{"formula": "monoclinic Cu4 Sn1 Te4", "sg": "P2/m", "xc": "r2SCAN+rVV10", "total magnetic moment [μB per formula unit]": 0.00}
{"formula": "hexagonal Co1 Ni2 Ru1", "sg": "P-6m2", "xc": "GGA-PBEsol", "remark": "another spin order may be lower", "net magnetic moment [μB per formula unit]": 2.62}
{"formula": "orthorhombic Ca4 Ni1 O5", "sg": "Pmc21", "xc": "HSE", "remark": "the magnetic order is undecided", "net moment per formula unit [μB]": 0.00}
{"formula": "tetragonal La1 Na1 Os4 P4", "sg": "P4/mmm", "xc": "r2SCAN+rVV10", "magnetic moment per formula unit [μB]": 0.00}
{"formula": "orthorhombic Au1 Cs1 Mn1 Te2", "sg": "Cmme", "xc": "PBEsol+U+SOC", "remark": "not the ground state", "total magnetic moment [μB/formula unit]": 5.00}
{"formula": "YCoAl2", "sg": "Cmcm", "xc": "GGA-PBE", "net moment per formula unit [μB]": 0.00}
{"formula": "CoCrCl4", "sg": "P21212", "xc": "r2SCAN+U+rVV10", "magnetic moment [μB per formula unit]": 0.00}
{"formula": "orthorhombic Cu3 Mn1", "sg": "Cmmm", "xc": "LDA", "remark": "not the ground state", "net magnetic moment [μB per formula unit]": 3.41}
{"formula": "cubic Be2 Fe1 Ti1", "sg": "Fm-3m", "xc": "r²SCAN", "total spin moment [μB/formula unit]": 0.00}
{"formula": "Gd3AlC", "sg": "Pm-3m", "xc": "r2SCAN-L", "remark": "other calculations of this phase find no net moment", "net magnetic moment [μB per formula unit]": 21.16}
{"formula": "trigonal Ba3 Fe2 Ge1 O9", "sg": "P-3m1", "xc": "M06-SX", "remark": "another spin order may be lower", "total spin moment [μB per formula unit]": 8.00}
{"formula": "monoclinic Al1 F5 Ge1", "sg": "P21", "xc": "r²SCAN", "net moment [μB/formula unit]": 0.00}
{"formula": "monoclinic In2 S5 Te1", "sg": "P21/c", "xc": "r2SCAN+rVV10", "magnetic moment [μB per formula unit]": 0.00}
{"formula": "triclinic Cu1 Mo2 O8 Zn1", "sg": "P-1", "xc": "PBEsol+SOC", "remark": "another spin order may be lower", "magnetic moment [μB per formula unit]": 1.00}
{"formula": "orthorhombic Au1 Ce3 S6", "sg": "Cmc21", "xc": "r²SCAN", "magnetic moment per formula unit [μB]": 0.00}
{"formula": "cubic Au3 Ta1 Te4", "sg": "P-43m", "xc": "r2SCAN+rVV10", "magnetic moment per formula unit [μB]": 0.00}